PBEsol run on ScIn2SiS2 (space group C2/c), at 4 GPa finished: cell volume per atom = 20 Å³/atom
HSE06+D3(BJ) run on C4H10S (space group P1) finished: cell volume per atom = 9 Å³/atom
PET-OMat-S (machine-learned potential) run on YCe3O (space group Pm-3m), external pressure of 0.5 GPa finished: cell volume per atom = 24 Å³/atom
HISS run on Cu6Pt (space group R-3) finished: cell volume per atom = 12 Å³/atom